| compound | space group | functional | result |
|---|---|---|---|
| Sr2CaS3 | #164 | r²SCAN+rVV10 | elastic constant (C11) 104 GPa; elastic constant (C12) 29.1 GPa; elastic constant (C13) 37.2 GPa; elastic constant (C33) 97.6 GPa; elastic constant (C44) 47.0 GPa; elastic constant (C14) 11.7 GPa |
| Mg2Zn3Ga2 | #12 | r²SCAN | elastic constant (C46) -0.9 GPa |
| Lu2Nb2O7 | #227 | r²SCAN | elastic constant (C11) 356 GPa; elastic constant (C12) 116 GPa; elastic constant (C44) 74.2 GPa |
| Na2SrVO(PO4)2 | #62 | r²SCAN+U | elastic constant (C44) 46.8 GPa; elastic constant (C55) 55.3 GPa; elastic constant (C66) 48.3 GPa |
| K2Ni(H2P2O7)2·2H2O | #2 | r²SCAN+U | elastic constant (C24) 3.9 GPa; elastic constant (C25) 3.1 GPa; elastic constant (C26) -1.1 GPa; elastic constant (C34) 6.3 GPa; elastic constant (C35) 4.7 GPa; elastic constant (C36) 0.8 GPa |
| CaNiSn3 | #65 | r²SCAN | elastic constant (C11) 127 GPa; elastic constant (C12) 51.0 GPa; elastic constant (C13) 24.2 GPa; elastic constant (C22) 150 GPa; elastic constant (C23) 37.0 GPa; elastic constant (C33) 110 GPa |
| EuAuSb | #194 | r²SCAN+rVV10 | elastic constant (C11) 138 GPa; elastic constant (C12) 69.3 GPa; elastic constant (C13) 31.9 GPa; elastic constant (C33) 62.9 GPa; elastic constant (C44) 29.4 GPa |
| Mg2NiSi | #194 | r²SCAN | elastic constant (C11) 213 GPa; elastic constant (C12) 75.2 GPa; elastic constant (C13) 38.3 GPa; elastic constant (C33) 95.5 GPa; elastic constant (C44) 60.2 GPa |